Cr4Ru in I4/m; DFT-r2SCAN; energy above the ground-state hull 81 meV per atom; atomization energy per atom 3.97 eV/atom; density of states at the Fermi level 0.54 per eV per atom; unrenormalized Sommerfeld coefficient γ0 6.40 mJ/(mol K²); mass density 7.89 g/cm³
CuNi4Co in P4/mmm; DFT-r2SCAN; energy above the ground-state hull 37 meV per atom; atomization energy per atom 4.51 eV/atom; density of states at the Fermi level 1.18 per eV per atom; unrenormalized Sommerfeld coefficient γ0 16.62 mJ/(mol K²); mass density 9.28 g/cm³
Al3PtLu3Si2 in P-62m; DFT-r2SCAN; energy above the ground-state hull 0.0 meV per atom; atomization energy per atom 5.23 eV/atom; density of states at the Fermi level 0.35 per eV per atom; unrenormalized Sommerfeld coefficient γ0 7.47 mJ/(mol K²); mass density 8.68 g/cm³; formation energy per atom including spin-orbit coupling -0.925 eV/atom
In3AgPdNiGd3 in P-6; DFT-r2SCAN; energy above the ground-state hull 0.0 meV per atom; atomization energy per atom 4.06 eV/atom; density of states at the Fermi level 0.68 per eV per atom; unrenormalized Sommerfeld coefficient γ0 14.31 mJ/(mol K²); mass density 9.11 g/cm³
PtFe4V in F-43m; DFT-r2SCAN; energy above the ground-state hull 82 meV per atom; atomization energy per atom 4.99 eV/atom; density of states at the Fermi level 0.57 per eV per atom; unrenormalized Sommerfeld coefficient γ0 8.04 mJ/(mol K²); mass density 10.15 g/cm³; formation energy per atom including spin-orbit coupling -0.155 eV/atom
Co3Ir5 in Cmmm; DFT-r2SCAN; energy above the ground-state hull 61 meV per atom; atomization energy per atom 6.16 eV/atom; density of states at the Fermi level 0.89 per eV per atom; unrenormalized Sommerfeld coefficient γ0 16.72 mJ/(mol K²); mass density 17.94 g/cm³; formation energy per atom including spin-orbit coupling 0.052 eV/atom
Ag2PdRhBa8 in P2/m; DFT-r2SCAN; energy above the ground-state hull 27 meV per atom; atomization energy per atom 2.89 eV/atom; density of states at the Fermi level 0.47 per eV per atom; unrenormalized Sommerfeld coefficient γ0 13.2 mJ/(mol K²); mass density 4.46 g/cm³
ZrNbIn2 in P4/mmm; DFT-r2SCAN; energy above the ground-state hull 66 meV per atom; atomization energy per atom 4.47 eV/atom; density of states at the Fermi level 0.43 per eV per atom; unrenormalized Sommerfeld coefficient γ0 4.08 mJ/(mol K²); mass density 8.34 g/cm³
TaNbW2S8 in Pmm2; r2SCAN+rVV10; energy above the ground-state hull 15 meV per atom; atomization energy per atom 5.76 eV/atom; density of states at the Fermi level 0.37 per eV per atom; unrenormalized Sommerfeld coefficient γ0 10.4 mJ/(mol K²); mass density 6.59 g/cm³; formation energy per atom including spin-orbit coupling -1.042 eV/atom
MoAm2Ra3O9 in P-3m1; DFT-r2SCAN; energy above the ground-state hull 14 meV per atom; atomization energy per atom 5.56 eV/atom; density of states at the Fermi level 0.31 per eV per atom; unrenormalized Sommerfeld coefficient γ0 10.9 mJ/(mol K²); mass density 9.41 g/cm³; formation energy per atom including spin-orbit coupling -2.913 eV/atom
In4Ag4Ba3 in C2/m; DFT-r2SCAN; energy above the ground-state hull 55 meV per atom; atomization energy per atom 2.86 eV/atom; density of states at the Fermi level 0.60 per eV per atom; unrenormalized Sommerfeld coefficient γ0 15.6 mJ/(mol K²); mass density 6.49 g/cm³
Zn3CoZr in P2_1/m; DFT-r2SCAN; energy above the ground-state hull 88 meV per atom; atomization energy per atom 3.14 eV/atom; density of states at the Fermi level 0.49 per eV per atom; unrenormalized Sommerfeld coefficient γ0 5.75 mJ/(mol K²); mass density 7.58 g/cm³
Ag2CuPd8 in C2/m; DFT-r2SCAN; energy above the ground-state hull 16 meV per atom; atomization energy per atom 3.89 eV/atom; density of states at the Fermi level 0.96 per eV per atom; unrenormalized Sommerfeld coefficient γ0 25.0 mJ/(mol K²); mass density 11.34 g/cm³
Cu8Ag in I4/mmm; DFT-r2SCAN; energy above the ground-state hull 45 meV per atom; atomization energy per atom 3.74 eV/atom; density of states at the Fermi level 0.29 per eV per atom; unrenormalized Sommerfeld coefficient γ0 6.21 mJ/(mol K²); mass density 9.38 g/cm³
Rh2CuTe in I4/mmm; DFT-r2SCAN; energy above the ground-state hull 125 meV per atom; atomization energy per atom 4.33 eV/atom; density of states at the Fermi level 0.40 per eV per atom; unrenormalized Sommerfeld coefficient γ0 3.80 mJ/(mol K²); mass density 11.01 g/cm³; formation energy per atom including spin-orbit coupling -0.062 eV/atom
CuMgBa in P-62m; DFT-r2SCAN; energy above the ground-state hull 96 meV per atom; atomization energy per atom 2.54 eV/atom; density of states at the Fermi level 0.74 per eV per atom; unrenormalized Sommerfeld coefficient γ0 5.22 mJ/(mol K²); mass density 4.35 g/cm³
GaCo2La2 in Immm; DFT-r2SCAN; energy above the ground-state hull 148 meV per atom; atomization energy per atom 4.19 eV/atom; density of states at the Fermi level 0.73 per eV per atom; unrenormalized Sommerfeld coefficient γ0 8.55 mJ/(mol K²); mass density 7.39 g/cm³
Al6Ru5Mn in Immm; DFT-r2SCAN; energy above the ground-state hull 0.0 meV per atom; atomization energy per atom 5.42 eV/atom; density of states at the Fermi level 0.28 per eV per atom; unrenormalized Sommerfeld coefficient γ0 7.8 mJ/(mol K²); mass density 7.46 g/cm³
Ga3Ta2Hf3 in P6_3/mcm; DFT-r2SCAN; energy above the ground-state hull 0.0 meV per atom; atomization energy per atom 5.95 eV/atom; density of states at the Fermi level 0.35 per eV per atom; unrenormalized Sommerfeld coefficient γ0 6.56 mJ/(mol K²); mass density 12.58 g/cm³; formation energy per atom including spin-orbit coupling -0.508 eV/atom
Zn2AgLa3 in P4/mmm; DFT-r2SCAN; energy above the ground-state hull 0.0 meV per atom; atomization energy per atom 3.25 eV/atom; density of states at the Fermi level 0.89 per eV per atom; unrenormalized Sommerfeld coefficient γ0 12.54 mJ/(mol K²); mass density 6.75 g/cm³
AmPuO3 in Pnma; r2SCAN+U; energy above the ground-state hull 84 meV per atom; density of states at the Fermi level 0.34 per eV per atom; unrenormalized Sommerfeld coefficient γ0 4.00 mJ/(mol K²); mass density 11.4 g/cm³; DOS at EF with SOC 0.81 per eV per atom
Ga2NiSc in Cmcm; DFT-r2SCAN; energy above the ground-state hull 0.0 meV per atom; atomization energy per atom 4.28 eV/atom; density of states at the Fermi level 0.37 per eV per atom; unrenormalized Sommerfeld coefficient γ0 3.44 mJ/(mol K²); mass density 6.60 g/cm³
Pr5Tl3 in I4/mcm; DFT-r2SCAN; energy above the ground-state hull 0.0 meV per atom; density of states at the Fermi level 0.69 per eV per atom; unrenormalized Sommerfeld coefficient γ0 13.04 mJ/(mol K²); mass density 8.57 g/cm³; total moment (4f moments not included) 0.45 μB per formula unit; formation energy per atom including spin-orbit coupling -0.488 eV/atom
Sr6In5 in Immm; DFT-r2SCAN; energy above the ground-state hull 39 meV per atom; atomization energy per atom 2.56 eV/atom; density of states at the Fermi level 0.47 per eV per atom; unrenormalized Sommerfeld coefficient γ0 12.1 mJ/(mol K²); mass density 4.57 g/cm³